First-principles data

formula  symmetry  case  method  remark  Sommerfeld parameter γ [mJ/(mol K²)]
Cu2Br3Cl  Pm  -  PBEsol+DMFT  doubtful: the run may have ended in a false, metastable or unconverged electronic or spin state  7.320
Pt5PdCu6(001) slab  P2/m  thickness t = 6.5 Å  PBEsol+DMFT  -  22.73
YScFe2CGe2(010) slab  Cm  thickness t = 5.8 Å  PBEsol+DMFT  -  25.039
SnTaVS6  P-31m  -  PBEsol+DMFT  not the ground state  24.264
Pd6AgBi  P4/mmm  -  PBEsol+DMFT  -  6.384
BaCo2Ge2  I4/mmm  -  PBEsol+DMFT  -  5.220
AuPd  P-6m2  -  PBEsol+DMFT  -  2.096
NiCu2  P-3m1  -  PBEsol+DMFT  -  7.401
LaRuC2  Amm2  -  PBEsol+DMFT  -  5.020
FeCo9Ni2  P3m1  -  PBEsol+DMFT  -  160.3
Sc3Pd2Ru  P4/mmm  -  PBEsol+DMFT  -  9.672
CaNbIr2Al  F222  -  PBEsol+DMFT  -  9.820
niobium gallium carbide MAX phase (Nb2GaC)  P63/mmc  -  PBEsol+DMFT  -  4.528
ScHfCo4  F-43m  -  PBEsol+DMFT  -  21.348
Cr2Rh5Pt  I4/mmm  -  PBEsol+DMFT  -  75.504
NbAg2  P6/mmm  -  PBEsol+DMFT  -  2.328
CrMn2Si  Fm-3m  -  PBEsol+DMFT  -  10.796
W3Pd  Pm-3n  -  PBEsol+DMFT  -  9.148
BaCoRhAs2  I-4m2  -  PBEsol+DMFT  -  16.270
ScV2B6  P63/mmc  -  PBEsol+DMFT  -  6.408
TaCo2  Fd-3m  -  PBEsol+DMFT  -  17.349
ScNb4Fe5  P4/mmm  +1.2% uniaxial strain along [100]  PBEsol+DMFT  -  66.18
ScRu2P2  I4/mmm  -  PBEsol+DMFT  -  4.680
NbMoC2  P63/mmc  -  PBEsol+DMFT  -  11.296